DFT results

Compound, Space group, Case, Functional, Result
Nb4Mn4Ru4AlGa3, P-43m, -, PBEsol+DMFT, Sommerfeld coefficient γ 98.78 mJ/(mol K²)
tetragonal WTi2CN2, #107, at 8 GPa, PBEsol+DMFT, Sommerfeld coefficient γ 5.958 mJ/(mol K²)
HfZr9In2, P4/mmm, -, r2SCAN, energy above hull (E_hull) 30 meV atom⁻¹; cohesive energy (E_coh) 5.37 eV atom⁻¹; D(EF) 0.86 per eV per atom; bare Sommerfeld coefficient 24.4 mJ/(mol K²); mass density 7.50 g/cc; DFT+SOC formation energy -0.179 eV atom⁻¹
Ni5Cu2Au2, Immm, -2% biaxial strain in the (001) plane, PBEsol+DMFT, Sommerfeld coefficient γ 67.842 mJ/(mol K²)
LaYNi2P2, P-3m1, -, r2SCAN, energy above hull (E_hull) 3 meV atom⁻¹; cohesive energy (E_coh) 5.32 eV atom⁻¹; D(EF) 0.45 per eV per atom; bare Sommerfeld coefficient 6.36 mJ/(mol K²); mass density 6.29 g/cc
orthorhombic Ir5La2Si4, #69, -, r2SCAN, energy above hull (E_hull) 89 meV atom⁻¹; cohesive energy (E_coh) 6.64 eV atom⁻¹; D(EF) 0.44 per eV per atom; bare Sommerfeld coefficient 11.3 mJ/(mol K²); mass density 11.42 g/cc; DFT+SOC formation energy -0.968 eV atom⁻¹
tetragonal In3PtPd12, #123, -, r2SCAN, energy above hull (E_hull) 23 meV atom⁻¹; cohesive energy (E_coh) 4.25 eV atom⁻¹; D(EF) 0.94 per eV per atom; bare Sommerfeld coefficient 35.4 mJ/(mol K²); mass density 12.01 g/cc; DFT+SOC formation energy -0.367 eV atom⁻¹
Y2NiBi4, P-4m2, -, "PET-MAD, harmonic, on a structure that the potential relaxed and DFT didn't", "upper-to-lower edge frequency ratio of the lowest phonon band gap (machine-learning potential, 1 if no gap) 1.05; ZPE (MLIP) 17.4 meV atom⁻¹; MLIP vibrational entropy S_vib at 298 K 335.3 J/(mol K)"
monoclinic Al3Zn2Ag2, #12, -, r2SCAN, energy above hull (E_hull) 64 meV atom⁻¹; cohesive energy (E_coh) 2.75 eV atom⁻¹; D(EF) 0.26 per eV per atom; bare Sommerfeld coefficient 4.34 mJ/(mol K²); mass density 6.22 g/cc
tetragonal GaIn2Zn, #123, -, r2SCAN, energy above hull (E_hull) 130 meV atom⁻¹; cohesive energy (E_coh) 2.16 eV atom⁻¹; D(EF) 0.39 per eV per atom; bare Sommerfeld coefficient 3.68 mJ/(mol K²); mass density 7.17 g/cc
hexagonal NiY2Ge3, #191, -, PBEsol+DMFT, Sommerfeld coefficient γ 5.640 mJ/(mol K²)
orthorhombic Zn3Co2La3, #63, -, r2SCAN, energy above hull (E_hull) 97 meV atom⁻¹; cohesive energy (E_coh) 3.36 eV atom⁻¹; D(EF) 0.71 per eV per atom; bare Sommerfeld coefficient 13.36 mJ/(mol K²); mass density 6.89 g/cc
Ca16Fe5Ti11O47, P1, -, r²SCAN+U, energy above hull (E_hull) 28 meV atom⁻¹; D(EF) 0.05 per eV per atom; bare Sommerfeld coefficient 10.3 mJ/(mol K²); mass density 4.09 g/cc
Mg2Ni4C, I41/amd, -, r2SCAN, energy above hull (E_hull) 40 meV atom⁻¹; cohesive energy (E_coh) 4.36 eV atom⁻¹; D(EF) 0.53 per eV per atom; bare Sommerfeld coefficient 8.68 mJ/(mol K²); mass density 6.05 g/cc
monoclinic RuAg3Cl7, #8, -, r²SCAN+rVV10, energy above hull (E_hull) 50 meV atom⁻¹; cohesive energy (E_coh) 2.99 eV atom⁻¹; D(EF) 0.12 per eV per atom; bare Sommerfeld coefficient 3.2 mJ/(mol K²); mass density 4.55 g/cc
monoclinic Zn11CoHf, #12, -, r2SCAN, energy above hull (E_hull) 21 meV atom⁻¹; cohesive energy (E_coh) 2.20 eV atom⁻¹; D(EF) 0.33 per eV per atom; bare Sommerfeld coefficient 10.0 mJ/(mol K²); mass density 8.64 g/cc; DFT+SOC formation energy -0.105 eV atom⁻¹